formula; symmetry; theory; remark; result
Ag₃AuI₄; P3m1; PBE+D3(BJ); -; "unit cell volume 245.5 Å³; number of formula units Z 1"
Al₂FeIr₂PdTi₂; P4̄m2; DFT-r2SCAN; -; "volume of the unit cell 111.9 Å³; number of atoms in the cell 8"
FeNi₅; Cmmm; PET-OMat-S (machine-learned potential); -; "cell volume 130.9 Å³; number of formula units Z 2"
CeGaO₃; Pm3̄m; MACE-MPA-0 (machine-learned potential); -; "unit-cell volume 59.02 Å³; number of atoms in the cell 5"
V3O4; I4/mmm; MACE-MPA-0 (machine-learned potential); -; "volume of the conventional unit cell 153.7 Å³; number of formula units Z 2"
CrNb; Pm3̄m; DFT-r2SCAN; -; "volume of the unit cell 29.96 Å³; number of atoms in the cell 2"
AlCa₂GaIn₂Mg₁₀; C2; DFT-PBEsol; -; "conventional cell volume 738.5 Å³; number of formula units Z 2"
CaNi3Si2; P6/mmm; DFT-r2SCAN; -; conventional cell volume (6 atoms) 82.74 Å³
BaP₆Pt₄; R3̄; DFT-r2SCAN; -; "unit cell volume (hexagonal axes) 589.1 Å³; number of formula units Z 3; volume per atom 17.85 Å³"
SiV₃; Pm3̄m; DFT-r2SCAN; -; "unit cell volume 51.98 Å³; number of atoms in the cell 4; volume per atom 13.00 Å³"
In₃Sc₂; P4/m; DFT-r2SCAN; -; cell volume V (10 atoms) 225.9 Å³
CPuRe₂Si; Cmcm; DFT-r2SCAN; -; "cell volume 314.2 Å³; number of atoms in the cell 20"
TiRuO4; Cmmm; r2SCAN+D3(BJ); doubtful; cell volume V (Z = 2) 126.1 Å³
AsLiO₂; Pca2₁; DFT-r2SCAN; -; "unit cell volume 219.0 Å³; number of formula units Z 4"
Np₂O₂Te; I4/mmm; DFT-PBE; -; "unit cell volume 196.0 Å³; number of atoms in the cell 10; volume per atom 19.60 Å³"
BCsSbSe₃; C2/m; r2SCAN+rVV10; -; cell volume V (24 atoms) 729.1 Å³